Simulation summary

1. La2Pd3AlSn4 (No. 115): r2SCAN bare conduction-electron plasma energy Ep 4.01 eV, smallest eigenvalue of the unscreened plasma frequency tensor 2.73 eV, lowest plasmon energy ħω_pl 12.92 eV, solar absorptance of an opaque sample 46 %, VLT (10 nm film) 26 %, width of the energy range where the principal components of Re ε differ in sign 0.00 eV
2. rubidium vanadium(III) diphosphate (No. 14): r2SCAN+U number of electrons in occupied 4p states per Rb atom 6.0, mean energy of the filled rubidium 4p states measured from the valence band edge -9.92 eV, number of electrons in occupied 3d states per V atom 3.0, mean energy of the filled vanadium 3d states measured from the valence band edge -2.27 eV, number of electrons in occupied 3p states per P atom 1.1, mean energy of the filled phosphorus 3p states measured from the valence band edge -6.88 eV
3. V2B (No. 140), at 20 gigapascals: PET-OMAD-S (machine-learned potential) V/N 9.5 A^3/atom
4. RbTaH6 (No. 67), at 2.5 gigapascals: r2SCAN+D3(BJ) electronic DOS in a window of about ±0.4 eV centered on the Fermi energy 0.212 states/eV per atom
5. NiOs2O6 (P42/mnm): r2SCAN shear modulus μ 99 GPa, modulus of elasticity in tension 260 GPa
6. BaSr(SeO4)2 (No. 148), electron carriers: HSE06 + SOC maximum power factor divided by relaxation time at 300 K 3.0 ×10¹⁰ W/(m K² s), maximum power factor divided by relaxation time at 600 K 8.1 ×10¹⁰ W/(m K² s), maximum power factor divided by relaxation time at 900 K 14 ×10¹⁰ W/(m K² s)
7. YRh2GeP (No. 107): LDA (remark: doubtful: it includes the strain energy of another functional's geometry) formation energy per atom -1.08 eV atom⁻¹
8. Rb2Eu2BiSb (P4mm): r2SCAN+rVV10 in-plane (ab) hole effective mass 34 mₑ
9. Ta2Rh5Pt (No. 55): r2SCAN real part of the dielectric function at 633 nm 27, imaginary part of the relative permittivity at 633 nm 36
10. Hg4Te3Se (Pmn21): r2SCAN + SOC (remark: The undoped crystal's own electrons and holes change the coefficient by 10 μV/K or more up to 10¹⁹ per cm³ at 300 K, up to 10²⁰ at 600 K and up to 10²⁰ at 900 K, and the second set's often at heavier doping and lower temperature too. Those values, of which some even have their sign reversed, hang on the gap, and on giving electrons and holes the same relaxation time. r2SCAN usually makes a gap too narrow. HSE06 gives these bands no gap) electrical conductivity per relaxation time σ/τ of the undoped material at 300 K 0.60 ×10¹⁸ per Ω m s, electrical conductivity per relaxation time σ/τ of the undoped material at 600 K 1.8 ×10¹⁸ per Ω m s, electrical conductivity per relaxation time σ/τ of the undoped material at 900 K 3.2 ×10¹⁸ per Ω m s
11. BaLu2O4 (No. 62), electron carriers: r2SCAN + SOC S (900 K, doping 1e+18 cm⁻³) -589 μV/K, S (900 K, doping 1e+19 cm⁻³) -391 μV/K, S (900 K, doping 1e+20 cm⁻³) -202 μV/K, S (900 K, doping 1e+21 cm⁻³) -63 μV/K
12. K2SrNpBr8 (No. 10): r2SCAN+rVV10 V/N 37.9 A^3/atom
13. MgSc2Hf3N6 (No. 12): r2SCAN Im ε_inter at ħω = 3 eV 0.67, Im ε_inter at ħω = 5 eV 4.3
14. melt-quenched amorphous GeS: r2SCAN (remark: a learned potential made the glass) total dielectric constant (electronic + ionic) 19.711
15. Na2S2O6 (P-31m): r2SCAN + SOC spin-orbit-induced spin splitting in the valence band 0.00 meV, k-linear spin-splitting coefficient of the valence band 0.00 eV Å, spin-orbit-induced spin splitting in the conduction band 0.00 meV, conduction-band spin-splitting constant α 0.00 eV Å
16. SbAsS3 (No. 62), p-type conduction: HSE06 + SOC S (900 K, doping 1e+18 cm⁻³) 749 μV/K, S (900 K, doping 1e+19 cm⁻³) 551 μV/K, S (900 K, doping 1e+20 cm⁻³) 354 μV/K, S (900 K, doping 1e+21 cm⁻³) 162 μV/K